Calculated properties

crystal, symmetry, case, functional, remark, surface energy γ [J m⁻²]
Na2OsO4, P-62m, "(10-10) surface, ending in O over O and NaOs", DFT-r2SCAN, -, 0.5
kotulskite (PdTe), P63/mmc, "(10-10) surface, 7.2 Å film", HSE03, doubtful: it includes the strain energy of another functional's geometry, 0.3
W4Si, I4/m, (210) surface, DFT-r2SCAN, -, 3.0
orthorhombic AgNbO3 (210) surface, Pmc2_1, -, DFT-r2SCAN, -, 0.7
monoclinic Au2F8Mg (011) surface, P2_1/c, "F termination above F, Au, F and F", DFT-r2SCAN, -, 0.3
trigonal Co4CuNi (11-20) surface, P3m1, 6.1 Å film, DFT-HSE06, doubtful: it includes the strain energy of another functional's geometry, 1.6
orthorhombic NbRu3Ta2 (001) surface, Pmma, -, DFT-r2SCAN, -, 2.3
orthorhombic AsGaIn4P4 (010) surface, Imm2, 4.1 Å film, DFT-HSE06, doubtful: it includes the strain energy of another functional's geometry, 0.5